Computed values

Within r²SCAN, ScTaFe2 (Fm-3m) is found to have a hull distance of 133 meV per atom, a cohesion energy of 5.32 eV atom⁻¹, an electronic density of states at the Fermi level N(E_F) of 0.36 per eV per atom, a bare Sommerfeld coefficient of 3.44 mJ/(mol K²), a ρ of 9.71 g/cm^3 and a ΔE_f with SOC of 0.002 eV atom⁻¹.
Within PBEsol+DMFT, BaSrFe2Co2P4 (C222) (1:1 superlattice) is found to have a γ of 12.89 mJ/(mol K²).
Within r²SCAN, Sc2Mo4Zn3C3 (C2/c) is found to have a hull distance of 0.0 meV per atom, a cohesion energy of 5.18 eV atom⁻¹, an electronic density of states at the Fermi level N(E_F) of 0.48 per eV per atom, a bare Sommerfeld coefficient of 13.6 mJ/(mol K²) and a ρ of 7.02 g/cm^3.
Within PBEsol+DMFT, CuCoAl2 (P4/mmm) is found to have a γ of 7.344 mJ/(mol K²).
Within r²SCAN, MnAl (Pmma) is found to have a hull distance of 11 meV per atom, a cohesion energy of 3.72 eV atom⁻¹, an electronic density of states at the Fermi level N(E_F) of 0.40 per eV per atom, a bare Sommerfeld coefficient of 1.86 mJ/(mol K²) and a ρ of 4.87 g/cm^3. When MnAl (τ (L1_0), P4/mmm) is measured, the density is 5.2 g/cm³.
Within r²SCAN, Co2AuS4 (Fd-3m) is found to have a hull distance of 66 meV per atom, a cohesion energy of 3.91 eV atom⁻¹, an electronic density of states at the Fermi level N(E_F) of 0.46 per eV per atom, a bare Sommerfeld coefficient of 7.63 mJ/(mol K²), a ρ of 6.52 g/cm^3 and a ΔE_f with SOC of -0.389 eV atom⁻¹.
Within r²SCAN, La5Pt2Sn (I4/mcm) is found to have a hull distance of 10 meV per atom, a cohesion energy of 5.23 eV atom⁻¹, an electronic density of states at the Fermi level N(E_F) of 0.83 per eV per atom, a bare Sommerfeld coefficient of 15.60 mJ/(mol K²), a ρ of 8.33 g/cm^3 and a ΔE_f with SOC of -0.944 eV atom⁻¹.
RbK2Cu2Cl7 (I4/mmm) was studied in r2SCAN+U+rVV10, where its hull distance equals 35 meV per atom, its electronic density of states at the Fermi level N(E_F) equals 0.14 per eV per atom, its bare Sommerfeld coefficient equals 4.1 mJ/(mol K²) and its ρ equals 3.08 g/cm^3.